Calculated properties

| compound | space group | functional | transverse acoustic velocity vT in polycrystalline form [km s⁻¹] | Debye temperature from elastic wave velocities [K] |
|---|---|---|---|---|
| CaCoNiSi2 | I-4 | SevenNet-0 (machine-learned potential) | 3.016 | 406.5 |
| Ir7NiSn3Ge | Cm | SevenNet-l3i5 (machine-learned potential) | 1.676 | 224.6 |